Compound  Symmetry  Theory  Result
chromium phosphide Cr2P  Pnma  DFT-r2SCAN  N_3d(EF) of Cr in states/(eV·Cr atom) 0.82; N_3p(EF) of P in states/(eV·P atom) 0.17
ScGe3Te6  P21/m  r2SCAN+rVV10  N_3d(EF) of Sc in states/(eV·Sc atom) 0.10; N_4s(EF) of Ge in states/(eV·Ge atom) 0.053; N_4p(EF) of Ge in states/(eV·Ge atom) 0.043; N_5s(EF) of Te in states/(eV·Te atom) 0.004; N_5p(EF) of Te in states/(eV·Te atom) 0.18
Sc8C3NS4  R-3m  DFT-r2SCAN  N_3d(EF) of Sc in states/(eV·Sc atom) 0.25; N_2p(EF) of C in states/(eV·C atom) 0.039; N_2p(EF) of N in states/(eV·N atom) 0.021; N_3p(EF) of S in states/(eV·S atom) 0.029
scandium carbide Sc2C  R-3m  DFT-r2SCAN  N_3d(EF) of Sc in states/(eV·Sc atom) 0.67; N_2p(EF) of C in states/(eV·C atom) 0.039